- perovskite-type RbNbO₃ in Amm2: r2SCAN meta-GGA r2SCAN lattice constant of the cubic phase 4.04 Å, frequency of the lowest infrared-active mode in r2SCAN -272 cm⁻¹, negative if imaginary, r²SCAN energy gain of the most stable polar distortion 116.3 meV per formula unit, polarization at the double-well minimum (r2SCAN) 69.1 μC cm⁻², mode effective charge of the polar phonon from r²SCAN 12.24 e